Calculated properties

In5Mn2Ti4 [P2/m] by r2SCAN => unit cell volume 208.0 Å³, number of atoms in the cell 11
Mg2NaKAs2 [P4mm] by PET-OMAD-S (machine-learned potential) => volume of the conventional unit cell 148.4 Å³, number of formula units Z 1
MgLa2PtO6 [P21/c] by r2SCAN => cell volume V (Z = 2) 249.6 Å³, volume per atom 12.48 Å³
Zn4SSeTe2 [P3m1] by Stillinger-Weber (force field) => unit cell volume 199.4 Å³, number of formula units Z 1
SnSb2S2Te2 [R-3m] by r2SCAN => unit cell volume (hexagonal axes, Z = 3) 570.4 Å³, volume per atom 27.16 Å³
AlIn3N4 [Pmm2] by PET-OMat-S (machine-learned potential) => unit cell volume (8 atoms) 116.4 Å³
Cr3VSeS5 [P1] by r2SCAN (remark: not the ground state) => volume of the conventional unit cell (10 atoms) 180.8 Å³, volume per atom 18.08 Å³
Ta2Se5 [Cmmm] by SevenNet-l3i5 (machine-learned potential) => cell volume 403.1 Å³, number of formula units Z 2
antimony trifluoride [P6_3/mmc] by PBEsol => conventional cell volume (8 atoms) 96.29 Å³
HgMgLi2 [F-43m] by r2SCAN => unit cell volume 292.0 Å³, number of atoms in the cell 16
Ba2HfZrS6 [P4mm] by PBEsol => cell volume 244.9 Å³, number of formula units Z 1
Rh3Li2NaSe6 [R-3] by PBEsol => volume of the unit cell (hexagonal axes) 668.6 Å³, number of atoms in the cell 36
AlCu3Ho3Si2 [Cmc2_1] by r2SCAN => unit cell volume 663.8 Å³, number of atoms in the cell 36
Ca2Co4B4ON [Cmmm] by CHGNet 0.3.0 (machine-learned potential) => unit-cell volume (24 atoms) 255.3 Å³
Hg2NaKF6 [Pmc2_1] by r2SCAN => conventional cell volume 320.4 Å³, number of formula units Z 2
SnSe2 [Fd-3m] by r2SCAN+rVV10 => volume of the unit cell (Z = 16) 1275 Å³
PdLaSb2 [P4/nmm] by PBEsol => volume of the conventional unit cell 198.7 Å³, number of formula units Z 2
Tl5CdK3 [Cmcm] by r2SCAN+rVV10 => unit cell volume 1274 Å³, number of atoms in the cell 36
Sn8ZrHf7F48 [Fm-3m] by r2SCAN0 => unit cell volume 5443 Å³, number of atoms in the cell 256
Ni2CoZrP [Pmma] by r2SCAN+rVV10 => unit cell volume (20 atoms) 259.8 Å³
TlNi2S2 [I4/mmm] by LDA => conventional cell volume 167.6 Å³, number of atoms in the cell 10, volume per atom 16.76 Å³
ZrGe4SiN8 [I-4] by PET-OMat-S (machine-learned potential) => cell volume 339.0 Å³, number of formula units Z 2
InAuO2 [R-3m] by r2SCAN => cell volume (hexagonal axes, Z = 3) 177.9 Å³
SnMgO2 [P4mm] by SevenNet-0+D3(BJ) (machine-learned potential) => unit-cell volume 64.25 Å³, number of formula units Z 1, volume per atom 16.06 Å³